Calculated properties

| formula | symmetry | method | result |
|---|---|---|---|
| Co$_{3}$Rh$_{2}$Ru$_{2}$ | No. 160 | PET-OMat-S (machine-learned potential) | unit cell volume (hexagonal axes) 270.0 Å³; number of formula units Z 3; volume per atom 12.86 Å³ |
| Ba2Y4Se5S | C2/m | DFT (r2SCAN) | unit cell volume 640.7 Å³; number of formula units Z 2 |
| CuPt-ordered InAs$_{0.5}$P$_{0.5}$ | - | r2SCAN+rVV10 | unit cell volume (hexagonal axes, 12 atoms) 321.2 Å³ |
| Sr2P2O7 | Pnma | DFT (r2SCAN) | conventional cell volume 635.4 Å³; number of atoms in the cell 44 |
| Ti$_{2}$YN$_{3}$ | No. 139 | rMS-RPBEl | unit cell volume (12 atoms) 137.0 Å³; volume per atom 11.41 Å³ |
| Bi$_{4}$In$_{2}$Ca$_{3}$ | No. 58 | r2SCAN+rVV10 | unit-cell volume 581.0 Å³; number of formula units Z 2 |
| Cd4MgS3Te2 | Cm | DFT (PBEsol) | cell volume V 558.5 Å³; number of formula units Z 2; volume per atom 27.92 Å³ |
| Al$_{2}$PSb | No. 160 | DFT (r2SCAN) | unit cell volume (hexagonal axes) 297.0 Å³; number of formula units Z 3 |